Calculated properties

## Ba3Zr2O7 (I4/mmm)
HSE06 with spin-orbit coupling where it matters, at 300 K results
electron density-of-states effective mass (HSE06): 1.06 m_e

## langasite-type La3Ga5SnO14
HSE06 with spin-orbit coupling where it matters, at 300 K results
electron density-of-states effective mass (HSE06): 0.41 m_e

## GeSe (P21/m), carriers: electrons
HSE06 with spin-orbit coupling where it matters, at 300 K results
electron density-of-states effective mass (HSE06): 0.23 m_e

## InAlTe3 (Cc)
HSE06 with spin-orbit coupling where it matters, at 300 K results
electron density-of-states effective mass (HSE06): 0.54 m_e